Simulation summary

YbTi(PO4)2 (C2/m)
functional: r²SCAN+U
spin polarisation at Fermi level: -100 %

RbCeCuCl$_{6}$ (P-1)
functional: r²SCAN+rVV10
spin polarisation at Fermi level: 100 %